Simulation summary

Calculations on YBi$_2$O$_4$F in P4/mmm, #123 with DFT-r2SCAN yield a hydrostatic pressure coefficient of the energy gap of -11.2 meV/GPa, a calculated volume deformation potential of the band gap a$_V$ of 1.03 eV, a calculated volume deformation potential of the minimum direct band gap of 0.27 eV and a bulk modulus (K) of 92.2 GPa.

With r2SCAN+rVV10, we obtain for C$_8$H$_8$Br$_4$ in P2$_1$/c, #14 a hydrostatic pressure coefficient of the energy gap of -30.7 meV/GPa, a calculated volume deformation potential of the band gap a$_V$ of 0.39 eV, a calculated volume deformation potential of the minimum direct band gap of 0.23 eV and a bulk modulus (K) of 12.6 GPa.

With r2SCAN+U, we obtain for Ca$_4$Fe$_3$CrO$_{10}$ (calcium iron chromium oxide) in P2$_1$/c, #14 a hydrostatic pressure coefficient of the energy gap of -16.9 meV/GPa, a calculated volume deformation potential of the band gap a$_V$ of 2.37 eV, a calculated volume deformation potential of the minimum direct band gap of 2.37 eV, a normalized volume derivative of the magnetic moment, (V/M)(dM/dV) of 0.13 and a bulk modulus (K) of 140 GPa.

Calculations on YTiF$_6$ (yttrium titanium fluoride) in Immm, #71 with r2SCAN+U yield a hydrostatic pressure coefficient of the energy gap of -11.8 meV/GPa, a calculated volume deformation potential of the band gap a$_V$ of 1.06 eV, a calculated volume deformation potential of the minimum direct band gap of 0.96 eV, a normalized volume derivative of the magnetic moment, (V/M)(dM/dV) of 0.04 and a bulk modulus (K) of 89.8 GPa.

With DFT-r2SCAN, we obtain for RbSb(SO4)F2 in Pna21 a hydrostatic pressure coefficient of the energy gap of -17.1 meV/GPa, a calculated volume deformation potential of the band gap a$_V$ of 0.41 eV and a bulk modulus (K) of 23.8 GPa.

With DFT-r2SCAN, we obtain for La$_2$O$_2$Te in P6$_3$/mmc, #194 a hydrostatic pressure coefficient of the energy gap of 6.1 meV/GPa, a calculated volume deformation potential of the band gap a$_V$ of -0.53 eV, a calculated volume deformation potential of the minimum direct band gap of -0.53 eV and a bulk modulus (K) of 85.8 GPa.

Calculations on beta-LiAlH$_4$ with r2SCAN+rVV10 yield a hydrostatic pressure coefficient of the energy gap of -74.8 meV/GPa, a calculated volume deformation potential of the band gap a$_V$ of 1.93 eV, a calculated volume deformation potential of the minimum direct band gap of 2.06 eV and a bulk modulus (K) of 25.7 GPa.

With r2SCAN+rVV10, we obtain for CaC2S2O6F6 in R-3 a hydrostatic pressure coefficient of the energy gap of 290 meV/GPa, a calculated volume deformation potential of the band gap a$_V$ of -2.02 eV, a calculated volume deformation potential of the minimum direct band gap of -4.03 eV and a bulk modulus (K) of 7.0 GPa.

With DFT-r2SCAN, we obtain for ordered Mg$_{2.5}$Zn$_{0.5}$N$_2$ in Pmmn, #59 a hydrostatic pressure coefficient of the energy gap of 34.9 meV/GPa, a calculated volume deformation potential of the band gap a$_V$ of -4.27 eV, a calculated volume deformation potential of the minimum direct band gap of -4.67 eV and a bulk modulus (K) of 122 GPa.

Calculations on CeTl2I6 in R-3 with r2SCAN+rVV10 yield a hydrostatic pressure coefficient of the energy gap of -27.0 meV/GPa, a calculated volume deformation potential of the band gap a$_V$ of 0.33 eV, a calculated volume deformation potential of the minimum direct band gap of 0.31 eV and a bulk modulus (K) of 12.3 GPa.

Calculations on CuAlS2 in P-4m2 with DFT-r2SCAN yield a hydrostatic pressure coefficient of the energy gap of 62.4 meV/GPa, a calculated volume deformation potential of the band gap a$_V$ of -5.59 eV, a calculated volume deformation potential of the minimum direct band gap of -5.59 eV and a bulk modulus (K) of 89.6 GPa. As measured, CuAlS2 (chalcopyrite, I-42d) has a bulk modulus of 94 GPa.

Calculations on Ba$_2$ZnHfSe$_5$ (barium zinc hafnium selenide) in Cmc2$_1$, #36 with r2SCAN+rVV10 yield a hydrostatic pressure coefficient of the energy gap of -50.2 meV/GPa, a calculated volume deformation potential of the band gap a$_V$ of 2.19 eV, a calculated volume deformation potential of the minimum direct band gap of 1.81 eV and a bulk modulus (K) of 43.7 GPa.

Calculations on PbLa$_3$VO$_8$ (lead lanthanum vanadium oxide) in Cmcm, #63 with DFT-r2SCAN yield a hydrostatic pressure coefficient of the energy gap of -36.8 meV/GPa, a calculated volume deformation potential of the band gap a$_V$ of 3.51 eV and a bulk modulus (K) of 95.5 GPa.

Calculations on Mg2Ga2Te2S3 in P-3m1 with r2SCAN+rVV10 yield a hydrostatic pressure coefficient of the energy gap of -103 meV/GPa, a calculated volume deformation potential of the band gap a$_V$ of 3.56 eV, a calculated volume deformation potential of the minimum direct band gap of 1.13 eV and a bulk modulus (K) of 34.6 GPa.

Calculations on CaTi11O20 in P-1 with r2SCAN+U yield a hydrostatic pressure coefficient of the energy gap of -30.9 meV/GPa, a calculated volume deformation potential of the band gap a$_V$ of 4.40 eV, a normalized volume derivative of the magnetic moment, (V/M)(dM/dV) of 0.28 and a bulk modulus (K) of 142 GPa.

Calculations on ordered Mg$_{0.5}$Zn$_{0.5}$Te in Pmn2$_1$, #31 with r2SCAN+rVV10 yield a hydrostatic pressure coefficient of the energy gap of 104 meV/GPa, a calculated volume deformation potential of the band gap a$_V$ of -4.63 eV, a calculated volume deformation potential of the minimum direct band gap of -4.63 eV and a bulk modulus (K) of 44.6 GPa.